Calculated properties

Task: estimate the DFT (r2SCAN) result for Sn₃Ba₇N₂ in Cmmm.
Answer: energy above the ground-state hull 26 meV per atom, cohesive energy 3.54 eV per atom, D(EF) 0.11 per eV per atom, unenhanced Sommerfeld coefficient γ 3.1 mJ/(mol K²), crystallographic density Dx 5.47 g cm⁻³ and ΔEf with SOC -0.739 eV per atom

Q: What does DFT (r2SCAN) give for Ir₂SmSi₂ in P4/nmm (remark: 4f levels left out)?
A: The energy above the ground-state hull is 27 meV per atom, the D(EF) is 0.46 per eV per atom, the unenhanced Sommerfeld coefficient γ is 5.40 mJ/(mol K²), the crystallographic density Dx is 11.62 g cm⁻³ and the ΔEf with SOC is -1.138 eV per atom.

Task: estimate the DFT (r2SCAN) result for MgRhGa2 in Cmcm.
Answer: energy above the ground-state hull 44 meV per atom, cohesive energy 3.74 eV per atom, D(EF) 0.34 per eV per atom, unenhanced Sommerfeld coefficient γ 3.24 mJ/(mol K²) and crystallographic density Dx 7.01 g cm⁻³

Q: What does DFT (r2SCAN) give for IrCuTeO₆ in P-31c?
A: The energy above the ground-state hull is 93 meV per atom, the cohesive energy is 4.21 eV per atom, the D(EF) is 0.38 per eV per atom, the unenhanced Sommerfeld coefficient γ is 8.01 mJ/(mol K²), the crystallographic density Dx is 7.92 g cm⁻³ and the ΔEf with SOC is -0.840 eV per atom.